formula  space group  functional  result
Mg2TeO5  C2/c  the RPA on formation and cohesion (on r2SCAN's orbitals)  cohesive energy by the RPA 4.34 eV per atom
distorted infinite-layer CaFeO2  -  the RPA on formation and cohesion (on r2SCAN's orbitals)  cohesive energy by the RPA 4.96 eV per atom
Ti3ZnN  Pm-3m  the RPA on formation and cohesion (on r2SCAN's orbitals)  cohesive energy by the RPA 4.82 eV per atom
MgIn2SnN4  I-42m  the RPA on formation and cohesion (on r2SCAN's orbitals)  cohesive energy by the RPA 3.84 eV per atom
LiBrO4  I-4  the RPA on formation and cohesion (on r2SCAN's orbitals)  cohesive energy by the RPA 2.42 eV per atom; formation energy by the RPA -0.349 eV per atom
MgNi2Sn  Fm-3m  the RPA on formation and cohesion (on r2SCAN's orbitals)  cohesive energy by the RPA 3.60 eV per atom